DFT results

Within DFT (r2SCAN), HfPtCu (Cmcm) is found to have a ratio of absorption cross-section to particle volume for a small sphere suspended in water at wavelengths of 400 to 700 nm of 19 μm²/μm³ and a ratio of absorption cross-section to particle volume for a small sphere suspended in water at wavelengths of 700 to 1350 nm of 5.6 μm²/μm³.